Computed values

formula  space group  case  theory  remark  result
HgTeCl  C2/m  -  r2SCAN+rVV10  -  energy above the hull (EAH) 48 meV atom⁻¹; cohesive energy per atom 2.02 eV/atom; volumetric mass density 6.49 g/cm3; formation energy E_f calculated with spin–orbit coupling (SOC) -0.497 eV/atom
Hg(NO3)I  Pnma  -  r2SCAN+rVV10  -  principal component of the electric field gradient at the iodine site -68.1 ×10²¹ V/m²; EFG asymmetry (I) 0.02
BiMgS2Cl  C2/m  -  r²SCAN  -  energy above the hull (EAH) 0.0 meV atom⁻¹; cohesive energy per atom 3.44 eV/atom; volumetric mass density 4.80 g/cm3; formation energy E_f calculated with spin–orbit coupling (SOC) -1.141 eV/atom
C12H9I2N3Pb  Cc  -  r2SCAN+rVV10  -  CBM effective mass 3.10 m_e
Cr(110)/PbWO4(101) (scheelite structure) interface  -  -  r2SCAN+rVV10  this method failed a lab check: a work of adhesion's change between two substrates  W_sep 1.25 J m-2; Wad (capped at 2γ_metal) 1.25 J m-2; wetting angle 127 degrees
VZrO4  C2/m  300 K  r2SCAN+U  -  lattice thermal conductivity (kL) 6.1 W/mK; isotopically pure κph 6.1 W/mK; lattice thermal conductivity at a grain size of 100 nm 4.3 W/mK; phonon thermal diffusivity Dph 2.6 mm²/s; constant-volume heat capacity 2.36 MJ/(m³ K); heat-capacity-weighted relative anharmonic linewidth (% of phonon frequency) 2.7
MnAgKI4  I-4  -  r2SCAN+U+rVV10  -  number of electrons in occupied 5p states per I atom 5.6; I 5p-band center vs. VBM (occupied states) -1.78 eV
In0.375Al0.625As0.9375Sb0.0625/AlAs0.3125P0.4375Sb0.25 heterojunction, pseudomorphic on In0.25Ga0.75As(001)  -  -  HSE06+SOC  -  band offset CBM(second layer) − CBM(first layer) -0.198 eV; band offset VBM(first layer) − VBM(second layer) 0.116 eV; computed band gap Eg of the first layer 1.566 eV; computed band gap Eg of the second layer 1.484 eV
MnFePtNi9  P4mm  -2.4% biaxial strain in the (001) plane  GGA-PBEsol  -  a 3.452 angstrom; unit cell dimension c 10.88 angstrom; volumetric mass density 10.68 g/cm3; average nearest-neighbour interatomic distance 2.441 angstrom; shortest Ni–neighbor distance in the first coordination shell 2.441 angstrom; distance from Ni to its farthest first-shell neighbor 2.568 angstrom
hafnium germanate  Cmmm  -  r²SCAN  -  formation enthalpy -2.80 eV/atom
P63mc MoN(11-20) on C2/c Nb2O5(100)  -  -  r2SCAN+rVV10  this method failed a lab check: work of separation  W_sep 2.47 J m-2
InZrSc2B  P4/mmm  -  r²SCAN  -  shear modulus of elasticity 77.4 GPa; Young's modulus of elasticity 182 GPa; negative ratio of transverse to axial strain 0.18; volumetric mass density 5.04 g/cm3; inverse volume compressibility 94.5 GPa; elastic anisotropy (universal index) 0.09
Ni2PtFe2Mn  P4mm  ε_biax = +2% in the (001) plane, all other strains zero  MACE-MPA-0 (machine-learned potential)  -  energy relative to the unstrained structure 10.05 meV atom⁻¹; average in-plane stress (tensile positive) 6.106 GPa
H-neodymium orthoborate  -  -  r2SCAN shifted to the HSE06 gap  4f levels left out  lowest photon energy with direct absorption coefficient α_dir ≥ 1 μm⁻¹ 7.02 eV; computed absorption onset energy minus bandgap 0.23 eV; lowest photon energy with direct absorption coefficient α_dir ≥ 10 μm⁻¹ 7.52 eV; direct contribution to the absorption coefficient at 589 nm 0.00 per μm; limiting efficiency of a 0.5-micrometre-thick solar cell based on the direct absorption spectrum 0.0 %
film of cubic CdS(110) on hexagonal K3Sb(0001)  -  -  r2SCAN+rVV10  -  W_sep 0.613 J m-2; shortest interatomic distance across the interface 2.78 angstrom; interface dipole potential step ΔV 2.03 eV
Cu2ZnSnS4  I-4  holes  HSE06+SOC  -  maximum PF/τ at 300 K 17 ×10¹⁰ W/(m K² s); maximum PF/τ at 600 K 46 ×10¹⁰ W/(m K² s); maximum PF/τ at 900 K 75 ×10¹⁰ W/(m K² s)